Computed values

[DFT-r2SCAN] monoclinic Cu2GeS3 [Cc, monoclinic], (13-1) face (remark: may be polar): surface energy per unit area = 0.47 J m-2
[DFT-r2SCAN] Sr6Al7O16 [I-43d, cubic], (110) face, a half-occupied layer of Al2O4 termination above Al, O, SrO2, AlO, Sr, 2 O, Sr2Al, 2 O, Sr, AlO, SrO2, O, Al and Al2O4: surface energy per unit area = 1.27 J m-2
[DFT-r2SCAN] YHfN2 [R-3m], (10-17) surface: surface energy per unit area = 1.83 J m-2
[DFT-r2SCAN] TiTa2Mo [Immm, orthorhombic], (010) face: surface energy per unit area = 2.43 J m-2
[DFT-r2SCAN] ScTi5N3 [C2/m, monoclinic], (11-1) face: surface energy per unit area = 2.34 J m-2
[DFT-r2SCAN] GdNbO3 [Pca2_1, orthorhombic], (010) face (remark: may be polar): surface energy per unit area = 1.92 J m-2
[DFT-r2SCAN] Ta2MnFe3 [P6_3/mmc, hexagonal], (10-12) face: surface energy per unit area = 2.85 J m-2
[DFT-r2SCAN] AlB2-type U2Ti, (10-12) face: surface energy per unit area = 2.27 J m-2
[r²SCAN+rVV10] CsLiPbSe2 [C2/m, monoclinic], (001) face, slab thickness = 9.8 Å: surface energy per unit area = 0.19 J m-2
[r²SCAN+rVV10] Cs7Sn7SbSe12 [R3], (01-12) surface: surface energy per unit area = 0.19 J m-2
[DFT-r2SCAN] cubic K2SiH6, (331) face: surface energy per unit area = 0.23 J m-2
[DFT-r2SCAN] Ca4Mg3H14 [P-62m, hexagonal], (11-20) face: surface energy per unit area = 0.70 J m-2
[DFT-r2SCAN] Na2ZnF4 [Pbam, orthorhombic], (011) face: surface energy per unit area = 0.63 J m-2
[DFT-r2SCAN] Ir2Si2O7 [C2/m, monoclinic], (021) face: surface energy per unit area = 1.29 J m-2
[DFT-r2SCAN] hexagonal Y2O2S, (0001) face: surface energy per unit area = 1.07 J m-2
[r²SCAN+D3(BJ)-ATM] InAl4AsSb4 [R3m], (11-20) surface, 6.5 Å film: surface energy per unit area = 0.70 J m-2
[DFT-r2SCAN] K2Y4Cu4Se9 [C2/m], (001) surface, ending in Cu over Se: surface energy per unit area = 0.48 J m-2
[r²SCAN+rVV10] Ti13Se8S18 [P-3], (0001) surface: surface energy per unit area = 0.18 J m-2
[DFT-r2SCAN] MgSnF6 [R-3, rhombohedral], (01-12) face, a half-occupied layer of F termination above 2 F and MgSn: surface energy per unit area = 0.47 J m-2
[DFT-r2SCAN] Mo3N2 [P6_3/mmc, hexagonal], (20-25) face: surface energy per unit area = 2.85 J m-2
[r²SCAN+rVV10] B8AsP [R3m], (01-12) surface (remark: may be polar): surface energy per unit area = 2.59 J m-2
[DFT-HSE06] Zr2PtGe [P2_1/m, monoclinic], (010) face, slab thickness = 5.9 Å (remark: doubtful: it includes the strain energy of another functional's geometry): surface energy per unit area = 1.91 J m-2
[DFT-r2SCAN] RhZn7 [Fm-3m], (331) surface: surface energy per unit area = 1.10 J m-2
[DFT-r2SCAN] ScNi2Al [Fm-3m], (110) surface, 4.2 Å film: surface energy per unit area = 1.47 J m-2
[DFT-r2SCAN] ScPtIn [P-62m, hexagonal], (10-10) face, a half-occupied layer of ScPtIn termination above In: surface energy per unit area = 1.45 J m-2
[DFT-r2SCAN] Mg2Si2As3P [C2, monoclinic], (30-1) face, As termination above Mg2Si2AsP: surface energy per unit area = 0.79 J m-2
[DFT-PBEsol] Sc2Rh6B [Fm-3m, cubic], (111) face, slab thickness = 4.6 Å: surface energy per unit area = 2.38 J m-2
[MS-B86bl] SrPtSb [P-6m2], (11-20) surface, 4.5 Å film (remark: doubtful: it includes the strain energy of another functional's geometry): surface energy per unit area = 0.69 J m-2
[DFT-r2SCAN] Co3Ni8 [C2/m, monoclinic], (010) face, Co3Ni8 termination above Co3Ni8: surface energy per unit area = 2.55 J m-2
[DFT-r2SCAN] Pb2CdS3 [Immm, orthorhombic], (001) face, slab thickness = 18.2 Å: surface energy per unit area = 0.42 J m-2
[r²SCAN+rVV10] FeC6H2O4N2·2H2O [P-1, triclinic], (010) face, H termination above O, H and O: surface energy per unit area = 0.28 J m-2
[DFT-r2SCAN] AcPt2As2 [Pnma], (100) surface: surface energy per unit area = 1.02 J m-2